Calculated properties

compound & space group & functional & computed band gap with spin-orbit coupling [eV] \\
\hline
Ta4CSe5 & C2/m, no. 12 & DFT-HSE06 & 0.00 \\